Simulation summary

Compound & Symmetry & Method & Result \\
\hline
Zn5La & No. 191 & DFT-r2SCAN & energy above hull 1 meV/atom; cohesive energy 2.23 eV/atom; states at Fermi level 0.34 per eV per atom; unenhanced Sommerfeld coefficient 4.86 mJ/(mol K²); density 7.22 g/cm³ \\
Sc2SbSe & No. 123 & DFT-PBEsol & lowest optical phonon at the zone centre (negative if imaginary) 62.68 cm⁻¹; mean linear thermal expansion coefficient at 300 K 13.99 10⁻⁶/K; thermal expansion coefficient across the c axis at 300 K 14.18 10⁻⁶/K; thermal expansion coefficient along the c axis at 300 K 13.60 10⁻⁶/K; mean Grüneisen parameter at 300 K 1.841; heat capacity at constant pressure at 300 K 98.20 J/(mol K) \\